{"compound": "monoclinic AgIrS2", "space_group": "P21/m, monoclinic", "system": "hole transport", "method": "HSE06 + spin-orbit coupling", "thermopower at 900 K for a doping level of 1e+18 cm⁻³ [μV K⁻¹]": 754, "thermopower at 900 K for a doping level of 1e+19 cm⁻³ [μV K⁻¹]": 556, "thermopower at 900 K for a doping level of 1e+20 cm⁻³ [μV K⁻¹]": 358, "thermopower at 900 K for a doping level of 1e+21 cm⁻³ [μV K⁻¹]": 169}
{"compound": "tetragonal Ta4OsBeSi2", "space_group": "I4/mcm, tetragonal", "method": "GGA-PBEsol", "magnetic moment per atom [μB/atom]": 0.00}
{"compound": "rhombohedral Mg3IrO6", "space_group": "R-3, rhombohedral", "method": "r²SCAN", "vibrational free energy F_vib at T = 50 K [meV/atom]": 71, "vibrational free energy F_vib at T = 100 K [meV/atom]": 70, "vibrational free energy F_vib at T = 200 K [meV/atom]": 63, "vibrational free energy F_vib at T = 298 K [meV/atom]": 50, "vibrational free energy F_vib at T = 600 K [meV/atom]": -28, "vibrational free energy F_vib at T = 1000 K [meV/atom]": -185}
{"compound": "Cd5SeS4", "space_group": "R3m", "system": "holes", "method": "r²SCAN + spin-orbit coupling", "peak τ-scaled power factor σS²/τ at 300 K under the constraint abs(S) ≥ 100 μV K⁻¹ [×10¹⁰ W/(m K² s)]": 2.4, "peak τ-scaled power factor σS²/τ at 600 K under the constraint abs(S) ≥ 100 μV K⁻¹ [×10¹⁰ W/(m K² s)]": 7.6}